Calculated properties

tetragonal lanthanum oxide fluoride
functional: r2SCAN meta-GGA
density: 5.97 g/cm³
energy relative to the most stable decomposition products: -58 meV per atom
cohesive energy per atom: 6.71 eV/atom
experiment: LaOF (phase not stated): density = 6.02 g/cm³

Ga2Y4O9 (space group P2_1/c)
functional: r2SCAN meta-GGA
density: 5.05 g/cm³
energy relative to the most stable decomposition products: 29 meV per atom
cohesive energy per atom: 6.46 eV/atom

CaMg2AsBi (space group P3m1)
functional: r2SCAN meta-GGA
lattice parameter along the a axis: 4.544 angstrom
unit-cell edge length c: 7.424 angstrom
density: 4.660 g/cm³
⟨d_NN⟩: 2.822 angstrom

C11H12F3NO2 (space group P21)
functional: r²SCAN+rVV10
m*_DOS (electrons): 8.5 m₀
effective density of states in the conduction band at 300 K: 6.2e+20 cm⁻³
energy separation to the next conduction band: 0.00 eV
hole effective mass: 3.2 m₀
hole density-of-states effective mass: 6.7 m₀
300 K effective density of valence-band states N_V: 4.4e+20 cm⁻³

Rh5Ag2 (space group I4/mmm)
functional: DFT (PBEsol)
calculated electronic band gap: 0.00 eV

CuCe2O4 (space group I4/mmm)
functional: SevenNet-l3i5 (machine-learned potential)
polycrystalline shear modulus in the Voigt-Reuss-Hill approximation: 42.25 GPa
Young's modulus E in the Hill approximation: 114.0 GPa
elastic stiffness coefficient c11: 229.9 GPa
elastic stiffness coefficient c12: 138.7 GPa
elastic stiffness coefficient c13: 54.24 GPa
elastic stiffness coefficient c33: 200.0 GPa

SrV2O6 (strontium metavanadate) (space group Pnma), XPS Sr 3d signal, reference: strontium, in space group 225
functional: r2SCAN meta-GGA
binding energy with respect to the top of the valence band: 130.68 eV
shift in binding energy: -3.52 eV
initial-state component of the XPS chemical shift: -5.29 eV
BE shift due to core-hole screening: 1.77 eV

SrAs2O6 (space group P-31m)
functional: HSE06 hybrid DFT
calculated electronic band gap: 5.60 eV

spinel cadmium aluminum sulfide
functional: r2SCAN meta-GGA
m*_DOS (electrons): 0.96 m₀
effective density of states in the conduction band at 300 K: 2.4e+19 cm⁻³
energy separation to the next conduction band: 0.00 eV
hole effective mass: 0.86 m₀
hole density-of-states effective mass: 6.2 m₀
300 K effective density of valence-band states N_V: 3.9e+20 cm⁻³

Ca3SeS2 (space group P-3m1), interstitial selenium (Se_i)
functional: r²SCAN with HSE06 band edges
no. of unpaired electrons for defect charge +2: 0.00
no. of unpaired electrons for defect charge +1: 1
no. of unpaired electrons for defect charge 0: 0.00

Ga2RhFe (space group P4/mmm)
functional: r2SCAN meta-GGA
Fe 3d projected DOS at the Fermi level (states/eV per Fe atom): 0.29
Rh 4d projected DOS at the Fermi level (states/eV per Rh atom): 0.22
Ga 4s projected DOS at the Fermi level (states/eV per Ga atom): 0.015
Ga 4p projected DOS at the Fermi level (states/eV per Ga atom): 0.067

In3PTe3 (space group Pmn2_1)
functional: r²SCAN+rVV10
hole mass along the a-axis: 0.21 m₀
c-axis hole effective mass: 0.95 m₀

GaIn3P3As (space group Amm2)
functional: DFT (PBEsol)
mean atomic volume: 24.7 Å³/atom

NiPt4Co5 (space group P3m1)
functional: MS-B86bl
density of states N(E) averaged over approximately E_F ± 0.2 eV: 0.793 states/eV per atom
spin polarization ratio near the Fermi energy: -56.88 %
highest spin moment of any atom: 2.091 μB

Rh2Mg5La (space group Immm)
functional: r2SCAN meta-GGA
first-neighbor distance r(Mg–Rh): 2.65 angstrom
first-neighbor distance r(La–Rh): 3.05 angstrom

Bi2EuS4 (space group Pnma)
functional: r2SCAN meta-GGA
bulk elastic modulus: 58 GPa

amorphous Hf53Ta30Ti17 oxide
functional: r²SCAN+rVV10
remark: a learned potential made the glass
density: 8.185 g/cm³
E: 126.234 GPa
average cation coordination number: 6.151
avg. bond length: 2.050 angstrom
ΔE_form: -3.427 eV/atom

Sc8InS4 (space group I4/m)
functional: r2SCAN meta-GGA
bare Drude plasma energy: 1.99 eV
lowest bare plasma energy over all polarisations: 1.61 eV
ħω of the lowest plasmon: 16.70 eV
solar absorptance α_s (opaque): 49 %
visible light transmission (VLT) through a 10 nm film: 36 %
hyperbolic bandwidth: 0.00 eV

Pt2MgBa3O9 (space group P6_3/mmc)
functional: r2SCAN meta-GGA
absolute value of the spin moment μ_S at the Pt site (SOC included): 0.00 μB
absolute value of the spin moment μ_S at the O site (SOC included): 0.00 μB
net spin magnetic moment including spin–orbit interaction: 0.00 μB per formula unit

Zr2Si (space group I4/mcm), dilute P solute
functional: r2SCAN meta-GGA
remark: it replaces Si; with a chemical potential of -2.48 eV for the replaced atom
E_sol relative to the pure solute element: -3.64 eV

YbLa2Si2 (space group P4/mbm)
functional: r2SCAN meta-GGA
formation energy: -0.78 eV/atom

Sn4CuTi (space group P4/mcc), Sn-119 Moessbauer spectrometry
functional: r2SCAN meta-GGA
δ(Sn) relative to CaSnO3 or SnO2: 2.36 mm/s
ΔE_Q(Sn): 1.49 mm/s
zz component of the Sn electric-field-gradient tensor in its principal axis system: -17.7 ×10²¹ V/m²
asymmetry parameter of the electric field gradient at Sn: 0.28

RhPtLiO4 (space group P2/m)
functional: DD-RSH-CAM with spin-orbit coupling
calculated excess of the smallest direct bandgap over the fundamental bandgap at the DD-RSH-CAM level: 0.08 eV

Hg3Te2S (space group Imm2)
functional: r²SCAN+rVV10
shear elastic modulus: 13 GPa
E: 36 GPa

LuSI (space group Pmmn)
functional: r²SCAN+rVV10 shifted to the HSE06 gap
absorption threshold for vertical transitions at α = 1 μm⁻¹: 3.88 eV
calculated energy difference ΔE (absorption onset minus band gap): 0.47 eV
absorption threshold for vertical transitions at α = 10 μm⁻¹: 4.07 eV
direct optical absorption coefficient α at λ = 589 nm: 0.00 per μm
photovoltaic efficiency limit of a 0.5 μm film from direct optical transitions: 0.2 %

tetragonal zirconium oxide sulfide (space group P4/nmm), at 600 kelvin
functional: r2SCAN meta-GGA
median heat-carrier MFP: 6.6 nm
κ-weighted median phonon speed: 3.8 km/s
median heat-carrier lifetime: 2.2 ps

Zn6TiHf (space group P4/mmm)
functional: r2SCAN meta-GGA
electronic DOS at the Fermi energy: 0.58 per eV per atom

RuLi4SbO6 (space group C2)
functional: r2SCAN meta-GGA
b-axis electron effective mass: 13 m₀

In2CuRbBr8 (space group R-3)
functional: r²SCAN + SOC
VB spin splitting: 0.00 meV
k-linear spin-splitting coefficient of the valence band: 0.00 eV Å
CB spin splitting: 0.00 meV
spin-splitting strength α in the conduction band: 0.00 eV Å

Lu2NBi (space group P4/nmm)
functional: SevenNet-l3i5 (machine-learned potential)
remark: without LO-TO splitting
maximum zone-center phonon frequency (no LO-TO splitting): 487 cm⁻¹

CsTbCdTe3 (space group Cmcm)
functional: r²SCAN+rVV10 and r²SCAN
average LO phonon energy: 16 meV

TiZrTe4 (space group C2/m)
functional: r²SCAN+rVV10
centroid of the occupied Te 5p PDOS (E_F = 0): -2.75 eV